DFT results

Q: What does r2SCAN give for monoclinic SrPbGeO5 (C2/c)?
A: The Pb 6s electron count per atom (filled states) is 0.9, the VBM-referenced center of mass of the occupied Pb 6s partial DOS is -6.86 eV, the Pb 6p electron count per atom (filled states) is 0.9, the VBM-referenced center of mass of the occupied Pb 6p partial DOS is -3.25 eV, the Ge 4s electron count per atom (filled states) is 0.6 and the VBM-referenced center of mass of the occupied Ge 4s partial DOS is -6.38 eV.

Task: estimate the r2SCAN+rVV10 result for rhombohedral RbBaCl3 (R3c).
Answer: Rb 4p electron count per atom (filled states) 6.0, VBM-referenced center of mass of the occupied Rb 4p partial DOS -8.04 eV, Ba 5p electron count per atom (filled states) 6.0, VBM-referenced center of mass of the occupied Ba 5p partial DOS -9.96 eV, Cl 3p electron count per atom (filled states) 5.8 and VBM-referenced center of mass of the occupied Cl 3p partial DOS -0.44 eV

Q: What does r2SCAN+rVV10 give for monoclinic K2Tl2Te2S (C2/m)?
A: The K 3p electron count per atom (filled states) is 6.0, the barycentre of the filled part of the K 3p band referenced to the Fermi energy is -14.39 eV, the Tl 6s electron count per atom (filled states) is 1.6, the barycentre of the filled part of the Tl 6s band referenced to the Fermi energy is -5.65 eV, the Tl 6p electron count per atom (filled states) is 1.4 and the Te 5s electron count per atom (filled states) is 1.8.

Q: What does r2SCAN give for tetragonal Sm2Fe2O3Se2 (I4/mmm)?
A: The Se 4p electron count per atom (filled states) is 4.9 and the VBM-referenced center of mass of the occupied Se 4p partial DOS is -3.22 eV.

Task: estimate the r2SCAN result for trigonal Th2N2Se (P-3m1).
Answer: Th 6d electron count per atom (filled states) 1.9, VBM-referenced center of mass of the occupied Th 6d partial DOS -2.57 eV, Th 5f electron count per atom (filled states) 0.6, VBM-referenced center of mass of the occupied Th 5f partial DOS -1.49 eV, N 2p electron count per atom (filled states) 3.9 and VBM-referenced center of mass of the occupied N 2p partial DOS -1.82 eV

Task: estimate the r2SCAN+rVV10 result for monoclinic BaPbSn2Se4 (P2/m).
Answer: Ba 5p electron count per atom (filled states) 6.0, VBM-referenced center of mass of the occupied Ba 5p partial DOS -13.00 eV, Pb 6s electron count per atom (filled states) 1.9, VBM-referenced center of mass of the occupied Pb 6s partial DOS -7.94 eV, Pb 6p electron count per atom (filled states) 1.7 and Sn 5s electron count per atom (filled states) 1.9

Task: estimate the r2SCAN+U+rVV10 result for monoclinic LiMnInCl4 (P2_1/m).
Answer: Mn 3d electron count per atom (filled states) 5.2, VBM-referenced center of mass of the occupied Mn 3d partial DOS -3.23 eV, In 5s electron count per atom (filled states) 1.9, VBM-referenced center of mass of the occupied In 5s partial DOS -1.72 eV, In 5p electron count per atom (filled states) 0.8 and Cl 3p electron count per atom (filled states) 5.6

Q: What does r2SCAN give for trigonal TiNb3In2C2 (P3m1)?
A: The Ti 3d electron count per atom (filled states) is 2.8, the barycentre of the filled part of the Ti 3d band referenced to the Fermi energy is -2.56 eV, the Nb 4d electron count per atom (filled states) is 4.1, the barycentre of the filled part of the Nb 4d band referenced to the Fermi energy is -3.08 eV, the In 5s electron count per atom (filled states) is 1.1 and the barycentre of the filled part of the In 5s band referenced to the Fermi energy is -5.92 eV.

Task: estimate the r2SCAN result for tetragonal Co4Pt3 (I4/mmm).
Answer: Co 3d electron count per atom (filled states) 7.7, barycentre of the filled part of the Co 3d band referenced to the Fermi energy -2.85 eV, Pt 5d electron count per atom (filled states) 9.0 and barycentre of the filled part of the Pt 5d band referenced to the Fermi energy -3.75 eV

Q: What does r2SCAN+rVV10 give for orthorhombic Cs2PdWSe4 (Fddd)?
A: The Cs 5p electron count per atom (filled states) is 6.0, the VBM-referenced center of mass of the occupied Cs 5p partial DOS is -8.90 eV, the Pd 4d electron count per atom (filled states) is 9.2, the VBM-referenced center of mass of the occupied Pd 4d partial DOS is -2.40 eV, the W 5d electron count per atom (filled states) is 4.8 and the VBM-referenced center of mass of the occupied W 5d partial DOS is -3.52 eV.

Task: estimate the r2SCAN result for monoclinic SrRuGa3 (C2/m).
Answer: Ru 4d electron count per atom (filled states) 7.5, barycentre of the filled part of the Ru 4d band referenced to the Fermi energy -2.56 eV, Ga 4s electron count per atom (filled states) 1.2, barycentre of the filled part of the Ga 4s band referenced to the Fermi energy -6.63 eV, Ga 4p electron count per atom (filled states) 2.2 and barycentre of the filled part of the Ga 4p band referenced to the Fermi energy -3.06 eV

Q: What does r2SCAN give for cubic TiMnRuGa (F-43m)?
A: The Ga 4s electron count per atom (filled states) is 1.2, the barycentre of the filled part of the Ga 4s band referenced to the Fermi energy is -7.74 eV, the Ga 4p electron count per atom (filled states) is 2.6 and the barycentre of the filled part of the Ga 4p band referenced to the Fermi energy is -3.63 eV.

Q: What does r2SCAN give for hexagonal La3Si5 (P-62c)?
A: The La 5d electron count per atom (filled states) is 2.2, the barycentre of the filled part of the La 5d band referenced to the Fermi energy is -2.26 eV, the La 4f electron count per atom (filled states) is 0.2, the barycentre of the filled part of the La 4f band referenced to the Fermi energy is -1.69 eV, the Si 3p electron count per atom (filled states) is 2.8 and the barycentre of the filled part of the Si 3p band referenced to the Fermi energy is -3.09 eV.

Task: estimate the r2SCAN result for orthorhombic ScPd (Pnma).
Answer: Sc 3d electron count per atom (filled states) 1.7, barycentre of the filled part of the Sc 3d band referenced to the Fermi energy -2.19 eV, Pd 4d electron count per atom (filled states) 9.3 and barycentre of the filled part of the Pd 4d band referenced to the Fermi energy -3.67 eV

Q: What does r2SCAN+rVV10 give for BaAu2SnSe4 (Ama2)?
A: The Ba 5p electron count per atom (filled states) is 6.0, the VBM-referenced center of mass of the occupied Ba 5p partial DOS is -13.83 eV, the Au 5d electron count per atom (filled states) is 9.7, the VBM-referenced center of mass of the occupied Au 5d partial DOS is -3.92 eV, the Sn 5s electron count per atom (filled states) is 1.3 and the VBM-referenced center of mass of the occupied Sn 5s partial DOS is -8.82 eV.

Task: estimate the r2SCAN+rVV10 result for C12H16N2O4 (P-1).
Answer: N 2p electron count per atom (filled states) 2.7 and VBM-referenced center of mass of the occupied N 2p partial DOS -6.79 eV

Task: estimate the r2SCAN result for hexagonal Hf6Sn2P (P-62m).
Answer: Hf 5d electron count per atom (filled states) 3.1, barycentre of the filled part of the Hf 5d band referenced to the Fermi energy -2.11 eV, Sn 5s electron count per atom (filled states) 1.2, barycentre of the filled part of the Sn 5s band referenced to the Fermi energy -8.42 eV, Sn 5p electron count per atom (filled states) 3.0 and barycentre of the filled part of the Sn 5p band referenced to the Fermi energy -3.17 eV

Q: What does r2SCAN+rVV10 give for C12H9Cl4NO (P-1)?
A: The N 2p electron count per atom (filled states) is 4.1, the VBM-referenced center of mass of the occupied N 2p partial DOS is -5.59 eV, the Cl 3p electron count per atom (filled states) is 5.0 and the VBM-referenced center of mass of the occupied Cl 3p partial DOS is -3.47 eV.

Q: What does r2SCAN+rVV10 give for rhombohedral Tl2HgSn3Cl8 (R3m)?
A: The Tl 6s electron count per atom (filled states) is 1.9, the VBM-referenced center of mass of the occupied Tl 6s partial DOS is -3.97 eV, the Tl 6p electron count per atom (filled states) is 0.7, the Hg 5d electron count per atom (filled states) is 10, the VBM-referenced center of mass of the occupied Hg 5d partial DOS is -4.35 eV and the Sn 5s electron count per atom (filled states) is 1.9.

Task: estimate the r2SCAN+rVV10 result for monoclinic C4H11NO4 (P2_1).
Answer: C 2p electron count per atom (filled states) 2.6, VBM-referenced center of mass of the occupied C 2p partial DOS -4.96 eV, H 1s electron count per atom (filled states) 0.6, VBM-referenced center of mass of the occupied H 1s partial DOS -5.72 eV, O 2p electron count per atom (filled states) 4.8 and VBM-referenced center of mass of the occupied O 2p partial DOS -3.10 eV

Task: estimate the r2SCAN result for rhombohedral NaBa3BiO6 (R-3c).
Answer: Ba 5p electron count per atom (filled states) 5.9, VBM-referenced center of mass of the occupied Ba 5p partial DOS -10.47 eV, Bi 6s electron count per atom (filled states) 1.0, VBM-referenced center of mass of the occupied Bi 6s partial DOS -7.84 eV, Bi 6p electron count per atom (filled states) 1.2 and VBM-referenced center of mass of the occupied Bi 6p partial DOS -3.07 eV

Q: What does r2SCAN give for tetragonal CsNpF8 (P4/nmm)?
A: The Cs 5p electron count per atom (filled states) is 6.0, the VBM-referenced center of mass of the occupied Cs 5p partial DOS is -3.22 eV, the Np 6d electron count per atom (filled states) is 1.3, the VBM-referenced center of mass of the occupied Np 6d partial DOS is -2.96 eV, the Np 5f electron count per atom (filled states) is 3.2 and the VBM-referenced center of mass of the occupied Np 5f partial DOS is -2.07 eV.

Q: What does r2SCAN give for ScTi6Ge4 (R-3m)?
A: The Sc 3d electron count per atom (filled states) is 1.9, the barycentre of the filled part of the Sc 3d band referenced to the Fermi energy is -1.75 eV, the Ti 3d electron count per atom (filled states) is 2.9, the barycentre of the filled part of the Ti 3d band referenced to the Fermi energy is -1.66 eV, the Ge 4s electron count per atom (filled states) is 1.4 and the barycentre of the filled part of the Ge 4s band referenced to the Fermi energy is -9.01 eV.

Task: estimate the r2SCAN+U result for monoclinic Tb2CuB8O16 (P2_1/c).
Answer: Tb 5d electron count per atom (filled states) 1.1, VBM-referenced center of mass of the occupied Tb 5d partial DOS -3.66 eV, Cu 3d electron count per atom (filled states) 9.2, VBM-referenced center of mass of the occupied Cu 3d partial DOS -2.90 eV, B 2p electron count per atom (filled states) 1.1 and VBM-referenced center of mass of the occupied B 2p partial DOS -5.62 eV

Task: estimate the r2SCAN+rVV10 result for monoclinic Rb3InSe3 (C2/m).
Answer: Rb 4p electron count per atom (filled states) 6.0, VBM-referenced center of mass of the occupied Rb 4p partial DOS -10.39 eV, In 5s electron count per atom (filled states) 1.0, VBM-referenced center of mass of the occupied In 5s partial DOS -5.31 eV, In 5p electron count per atom (filled states) 1.7 and Se 4p electron count per atom (filled states) 5.0

Task: estimate the r2SCAN result for orthorhombic Sr3Rh3As2 (Pnma).
Answer: Rh 4d electron count per atom (filled states) 8.7, barycentre of the filled part of the Rh 4d band referenced to the Fermi energy -2.18 eV, As 4s electron count per atom (filled states) 1.6, barycentre of the filled part of the As 4s band referenced to the Fermi energy -11.66 eV, As 4p electron count per atom (filled states) 3.9 and barycentre of the filled part of the As 4p band referenced to the Fermi energy -3.86 eV

Q: What does r2SCAN give for Zr2PbC (P63/mmc)?
A: The C 2p electron count per atom (filled states) is 3.3 and the barycentre of the filled part of the C 2p band referenced to the Fermi energy is -3.61 eV.

Task: estimate the r2SCAN result for tetragonal Zr5TaSi4 (P4/m).
Answer: Zr 4d electron count per atom (filled states) 3.2, barycentre of the filled part of the Zr 4d band referenced to the Fermi energy -1.88 eV, Ta 5d electron count per atom (filled states) 4.0, barycentre of the filled part of the Ta 5d band referenced to the Fermi energy -1.62 eV, Si 3p electron count per atom (filled states) 3.0 and barycentre of the filled part of the Si 3p band referenced to the Fermi energy -3.07 eV

Task: estimate the r2SCAN result for Gd3Pt (Pnma).
Answer: Gd 5d electron count per atom (filled states) 2.1, barycentre of the filled part of the Gd 5d band referenced to the Fermi energy -1.70 eV, Gd 4f electron count per atom (filled states) 7.0, barycentre of the filled part of the Gd 4f band referenced to the Fermi energy -5.66 eV, Pt 5d electron count per atom (filled states) 8.9 and barycentre of the filled part of the Pt 5d band referenced to the Fermi energy -3.75 eV

Task: estimate the r2SCAN+rVV10 result for rhombohedral La8P3NTe4 (R-3m).
Answer: La 5d electron count per atom (filled states) 2.0, barycentre of the filled part of the La 5d band referenced to the Fermi energy -2.81 eV, La 4f electron count per atom (filled states) 0.2, barycentre of the filled part of the La 4f band referenced to the Fermi energy -2.25 eV, P 3p electron count per atom (filled states) 3.7 and barycentre of the filled part of the P 3p band referenced to the Fermi energy -2.59 eV

Task: estimate the r2SCAN result for ZrTeO5 (C2/c).
Answer: O 2p electron count per atom (filled states) 5.0 and VBM-referenced center of mass of the occupied O 2p partial DOS -2.87 eV

Q: What does r2SCAN give for BaMg9Ag3 (C2/m)?
A: The Ba 5p electron count per atom (filled states) is 6.0, the barycentre of the filled part of the Ba 5p band referenced to the Fermi energy is -13.61 eV, the Ag 4d electron count per atom (filled states) is 9.9 and the barycentre of the filled part of the Ag 4d band referenced to the Fermi energy is -5.12 eV.